Calculated properties

CsK₃Au₂H₆ in P3̄m1; r2SCAN; E_above_hull: 60 meV/atom; cohesive energy E_c: 2.26 eV/atom; crystal density: 3.81 g/cc; spin-orbit-corrected formation energy per atom: -0.257 eV/atom
CsErTa₆Cl₁₈ in P3̄1c; r2SCAN+rVV10 (remark: 4f levels left out); E_above_hull: 0.0 meV/atom; crystal density: 5.39 g/cc; spin-orbit-corrected formation energy per atom: -1.833 eV/atom
Sr₂TeI₂ in P3̄m1; r2SCAN+rVV10; E_above_hull: 9 meV/atom; cohesive energy E_c: 3.83 eV/atom; crystal density: 4.41 g/cc; spin-orbit-corrected formation energy per atom: -1.959 eV/atom
K₃UO₂F₅ in I4₁/a; r2SCAN; E_above_hull: 0.0 meV/atom; cohesive energy E_c: 4.96 eV/atom; crystal density: 4.26 g/cc; spin-orbit-corrected formation energy per atom: -3.328 eV/atom; vs expt.: density 4.263 g/cm³ (tetragonal, single crystal, given as specific gravity)
CaMoF₅ in C2/c; r2SCAN+U; E_above_hull: 32 meV/atom; crystal density: 3.45 g/cc
double perovskite Ba₂ErSbO₆; r2SCAN (remark: 4f levels left out); E_above_hull: 0.0 meV/atom; crystal density: 7.41 g/cc; spin-orbit-corrected formation energy per atom: -2.977 eV/atom
Tl2MgUSe4 in P2/m; r2SCAN+rVV10; E_above_hull: 18 meV/atom; cohesive energy E_c: 4.04 eV/atom; crystal density: 7.42 g/cc; spin-orbit-corrected formation energy per atom: -1.087 eV/atom
Sc2Te2S2O13 in P-1; r2SCAN; E_above_hull: 0.0 meV/atom; cohesive energy E_c: 4.95 eV/atom; crystal density: 4.01 g/cc; spin-orbit-corrected formation energy per atom: -2.024 eV/atom
PmSeCl in P2₁/m; r2SCAN+rVV10 (remark: 4f levels left out); E_above_hull: 28 meV/atom; crystal density: 5.13 g/cc
RbLi2AgBr4 in I-42m; r2SCAN+rVV10; E_above_hull: 75 meV/atom; cohesive energy E_c: 3.05 eV/atom; crystal density: 3.85 g/cc
BaSmCuO2(BO3) in P4bm; r2SCAN (remark: 4f levels left out); E_above_hull: 0.0 meV/atom; crystal density: 6.54 g/cc; total magnetization excluding 4f moments: 0.00 μB per formula unit
AgCrZrS₄ in P2; r2SCAN; E_above_hull: 28 meV/atom; cohesive energy E_c: 4.57 eV/atom; crystal density: 4.36 g/cc
Rb2SrMnF6 in Fm-3m; r2SCAN+U; E_above_hull: 43 meV/atom; crystal density: 3.97 g/cc
Li₂CeSnBr₈ in P1̄; r2SCAN+rVV10; E_above_hull: 94 meV/atom; cohesive energy E_c: 3.39 eV/atom; crystal density: 4.07 g/cc; spin-orbit-corrected formation energy per atom: -1.479 eV/atom
C₁₂H₁₄CoN₄O₆S₂ in P2₁/c; r2SCAN+rVV10; E_above_hull: 316 meV/atom; cohesive energy E_c: 4.71 eV/atom; crystal density: 1.68 g/cc
Ba3P6O6N8 in P-3; r2SCAN; E_above_hull: 0.0 meV/atom; cohesive energy E_c: 5.35 eV/atom; crystal density: 4.43 g/cc